Calculated properties

Crystal & Space group & Case & Functional & Result & lab value \\
\hline
CdZnS2 & P-4m2 & - & MS2 & calculated E_g 1.79 eV & - \\
vacancy-ordered double perovskite cesium hexaiodotitanate & - & gap: HSE06 & the Bethe-Salpeter equation (on r²SCAN's bands) & BSE binding energy of the lowest singlet exciton 0.725 eV; first bright exciton energy above S_1 337 meV; total oscillator strength of the lowest bright exciton 0.74 per nm³; lowest bright exciton oscillator strength for optimally polarised light 1.1 per nm³; E(S_1) − E(T_1) 107.9 meV & - \\
bromargyrite (silver monobromide) & - & at 8 GPa & PBE+D3(BJ) & calculated direct band gap 3.057 eV & AgBr (phase not stated) at ambient pressure: smallest direct gap = 4.44 eV (4.2 K, exciton peak plus binding energy, optical absorption) \\
NaZn4As3 & P4/mmm & - & r²SCAN+rVV10 & magnetization M 0.00 μB per atom & - \\